Simulation summary

formula	symmetry	theory	volume of the unit cell (Z = 2) [Å³]
tetragonal YFeGe	P4/nmm	GGA-PBEsol	106.3